Simulation summary

Compound  Symmetry  Theory  Result
MgCu2TiO4  C2/m  PET-MAD-S 1.6 (machine-learned potential)  conventional cell volume (Z = 2) 181.5 Å³
BaCaNH  P63mc  LDA  conventional cell volume 144.8 Å³; number of formula units Z 2
Ba2CaTe3  P-3m1, No. 164  SevenNet-l3i5 (machine-learned potential)  conventional cell volume (6 atoms) 240.0 Å³
AlP2Sb  P3m1, No. 156  WC  conventional cell volume (Z = 1) 101.0 Å³
β-alumina (Al11NaO17)  -  B3LYP  conventional cell volume (58 atoms) 620.6 Å³; volume per atom 10.70 Å³
UCo4Ga  F-43m  PET-OMat-S (machine-learned potential)  conventional cell volume 317.8 Å³; number of formula units Z 4
Al2PdPt  Fm-3m, No. 225  AM05  conventional cell volume 226.5 Å³; number of atoms in the cell 16
AsCsLa  Imm2, No. 44  r2SCAN  conventional cell volume 438.5 Å³; number of formula units Z 4
BaMg4O5  C2/m, No. 12  PET-OMAD-S (machine-learned potential)  conventional cell volume 244.3 Å³; number of formula units Z 2
Cd3Cl8Co  R-3m, No. 166  r²SCAN+U+rVV10  conventional cell volume (hexagonal axes) 857.5 Å³; number of atoms in the cell 36; volume per atom 23.82 Å³
AlCa6Ga2  Immm, No. 71  r2SCAN  conventional cell volume (36 atoms) 1115 Å³; volume per atom 30.98 Å³
BiY2  I4/mmm, No. 139  r²SCAN+rVV10  conventional cell volume 352.1 Å³; number of atoms in the cell 12